Simulation summary

PaPtP [No. 194] by GGA-PBEsol -> total magnetic moment per formula unit 0.00 μB
Fe2Ir2Co2GaSi [No. 115] by GGA-PBEsol (remark: another spin order may be lower) -> total magnetic moment per formula unit 8.36 μB
FeI [F-43m] by r2SCAN+U+rVV10 -> total magnetic moment per formula unit 0.00 μB
AgCuHgSiSe4 [No. 82] by HSEsol -> total magnetic moment per formula unit 0.00 μB
PrFe4P12 [Im-3] by r2SCAN+D3 (remark: 4f moments left out) -> total magnetic moment per formula unit 0.00 μB
Cr2TiO5 [P-1] by r2SCAN+U -> total magnetic moment per formula unit 0.00 μB
Sc4Cr2Ga3C3 [No. 15] by r²SCAN -> total magnetic moment per formula unit 0.00 μB
V3Mn3Ga2N2 [No. 115] by GGA-PBEsol (remark: another spin order may be lower) -> total magnetic moment per formula unit 3.84 μB
SrMg2N2 [No. 164] by r²SCAN -> total magnetic moment per formula unit 0.00 μB
Cs2MgCl4 [No. 139] by r²SCAN -> total magnetic moment per formula unit 0.00 μB
Mg7Al22O40 [No. 8] by HSE -> total magnetic moment per formula unit 0.00 μB
Hf2OsIr2Pt3 [C2/m] by r²SCAN -> total magnetic moment per formula unit 0.26 μB
Pb2Cu7(AsO4)6 [No. 2] by r2SCAN+U -> total magnetic moment per formula unit 1.00 μB
Bi2MgTiO6 [R3] by HSE -> total magnetic moment per formula unit 0.00 μB
Zn2In2RhVO9 [No. 8] by HSE -> total magnetic moment per formula unit 0.00 μB
V4CP2 [P-62m] by GGA-PBE -> total magnetic moment per formula unit 0.00 μB
Mg5Nb2Se4Cl8 [P-3m1] by r2SCAN+rVV10 -> total magnetic moment per formula unit 0.00 μB
LiRhSiO4 [No. 62] by r²SCAN -> total magnetic moment per formula unit 0.00 μB
Sc3Cu2Ga [No. 216] by r²SCAN -> total magnetic moment per formula unit 0.00 μB
FeSc2AlO6 [No. 157] by r2SCAN+U -> total magnetic moment per formula unit 0.00 μB
CaCu5-type lanthanum pentanickel by GGA-PBEsol -> total magnetic moment per formula unit 1.24 μB
Rh2Si2Se [No. 60] by r2SCAN+rVV10 -> total magnetic moment per formula unit 0.00 μB
C15 LaRu2 [No. 227] by revTPSS -> total magnetic moment per formula unit 0.00 μB
NiMnO2(OH)2 [No. 14] by r²SCAN -> total magnetic moment per formula unit 1.00 μB